AgGeSiP3 [Cm], interstitial Fe by the study of a defect (r²SCAN, against HSE06's band edges) => defect formation energy at mid-gap under the most favorable growth conditions 2.92 eV
BaTa2O6 [Pbam], H interstitial defect (H_{i}) by the study of a defect (r²SCAN, against HSE06's band edges) => defect formation energy at mid-gap under the most favorable growth conditions 0.16 eV
Be3SeS2 [Pmn2_1], H interstitial defect (H_{i}) by the study of a defect (r²SCAN, against HSE06's band edges) => defect formation energy at mid-gap under the most favorable growth conditions 2.52 eV